Q: What does DFT (r2SCAN) give for Nb_Y in amorphous Y₄₀O₆₀ (mean value for the sites sampled) (remark: the same calculation in HSE06 failed its lab check; a learned potential made the glass)?
A: The (+/2+) defect level above the top of the valence band is 2.97 eV, the (0/+) defect level above the top of the valence band is 3.55 eV, the (-/0) defect level above the top of the valence band is 3.67 eV and the (-/+) defect level above the top of the valence band is 3.61 eV.

Task: estimate the r²SCAN with HSE06 band edges result for V_Si in Li₅La₅Si₄N₁₂ [No. 117].
Answer: (+/2+) defect level above the top of the valence band 1.66 eV, (+/2+) defect level below the bottom of the conduction band 1.88 eV, (2-/-) defect level above the top of the valence band 2.18 eV, (2-/-) defect level below the bottom of the conduction band 1.36 eV, (4-/2-) defect level above the top of the valence band 2.20 eV and (4-/2-) defect level below the bottom of the conduction band 1.34 eV

Task: estimate the r²SCAN+rVV10 with HSE06 band edges result for Liᵢ in LiNbCl₆ [No. 148] (remark: further charges may be stable; The perfect crystal gains by a distortion that a defect or a carrier set off in another calculation, so it is probably unstable at 0 K, and these numbers are for the undistorted form).
Answer: (0/+) defect level above the top of the valence band 2.42 eV and (0/+) defect level below the bottom of the conduction band 0.71 eV

Task: estimate the r²SCAN+rVV10 with HSE06 band edges result for Sᵢ in delta-GeS₂ (remark: further charges may be stable).
Answer: (+/2+) defect level above the top of the valence band 0.57 eV, (+/2+) defect level below the bottom of the conduction band 2.79 eV, (0/+) defect level above the top of the valence band 0.59 eV, (0/+) defect level below the bottom of the conduction band 2.77 eV, (2-/0) defect level above the top of the valence band 3.16 eV and (2-/0) defect level below the bottom of the conduction band 0.20 eV

Task: estimate the hybrid DFT (HSE06) result for V_Se in Cd₃BeSe₄ [No. 215].
Answer: (0/2+) defect level above the top of the valence band 1.01 eV and (0/2+) defect level below the bottom of the conduction band 1.11 eV

Task: estimate the r²SCAN+rVV10 with HSE06 band edges result for Be_B in BPS₄ [No. 23] (remark: further charges may be stable).
Answer: (-/0) defect level above the top of the valence band 0.94 eV and (-/0) defect level below the bottom of the conduction band 2.14 eV

Task: estimate the DD-RSH-CAM result for V_O in orthorhombic CaGeO₃ perovskite (8d: 0.21, 0.54, 0.71) (remark: further charges may be stable).
Answer: (0/2+) defect level above the top of the valence band 4.17 eV, (0/2+) defect level below the bottom of the conduction band 1.00 eV, (-/0) defect level above the top of the valence band 5.09 eV, (-/0) defect level below the bottom of the conduction band 0.09 eV, (2-/-) defect level above the top of the valence band 5.14 eV and (2-/-) defect level below the bottom of the conduction band 0.04 eV

Q: What does r²SCAN+rVV10 with HSE06 band edges give for V_Se in ε-InSe (on the 2i site with fractional coordinates 2/3, 1/3, 0.16)?
A: The (-/0) defect level above the top of the valence band is 1.03 eV and the (-/0) defect level below the bottom of the conduction band is 0.12 eV.